Computed values

DFT-r2SCAN predicts that ZrNiAl-type AlPdEr has an intrinsic resistivity at 300 K of 30 μΩ cm.
DFT-r2SCAN gives hexagonal tricopper silicide [P63/mmc] an intrinsic resistivity at 300 K of 6 μΩ cm. As measured, Cu3Si (phase not stated) has a resistivity of 53 μΩ cm (film, 293 K).
DFT-r2SCAN gives Pt5AgSi [P4/mmm] an intrinsic resistivity at 300 K of 13 μΩ cm.
DFT-r2SCAN gives hexagonal Zr5GeSb3 [P63/mcm] an intrinsic resistivity at 300 K of 58 μΩ cm.
DFT-r2SCAN gives Nd5Sb3 [P63/mcm] an intrinsic resistivity at 300 K of 71 μΩ cm.
DFT-r2SCAN predicts that orthorhombic CuTi2Ge4 [Cmcm] has an intrinsic resistivity at 300 K of 36 μΩ cm.